We ran r2SCAN meta-GGA on HfZrRh2 in #38 and found that its electric field gradient Vzz at Hf is 8.59 ×10²¹ V/m², its asymmetry parameter of the electric field gradient at Hf is 0.70, its abs(CQ) for Hf is 700 MHz, its highest-frequency Hf NQR line is 142 MHz, its electric field gradient Vzz at Zr is 4.26 ×10²¹ V/m² and its asymmetry parameter of the electric field gradient at Zr is 0.74.
When Mg(H2PO4)2·2H2O in #14 is calculated with r2SCAN+rVV10, the hole eff. mass (b direction) is 12 m_e, the m*h (21° off [101]) is 14 m_e and the m*h (11° off [10−1]) is 30 m_e.
We ran HSE06 hybrid DFT on K4Np3ZrS8 in #166 and found that its calculated E_gap is 0.37 eV.
When Ga substituting for Ge at the PdGe(001)/Ge(111) interface (1.2·10¹⁴ at./cm²) is calculated with r2SCAN meta-GGA (remark: an idealized interface; this method failed its lab check), the energy on the substitutional site in the interior of Ge relative to the main interface site is 0.77 eV, the E(Ge site, 6th atomic layer of Ge) − E(main interface site) is 0.72 eV, the E(Ge site, 3rd atomic layer of Ge) − E(main interface site) is 0.59 eV, the energy change on moving the impurity from the main interface site to a substitutional site in the first germanium atomic layer is 0.45 eV, the relative energy E_rel at the germanium site in the 1st atomic plane of PdGe (main interface site taken as zero) is 0.08 eV and the energy with respect to the main interfacial site when substituting for germanium in the fourth atomic layer of PdGe is 0.00 eV.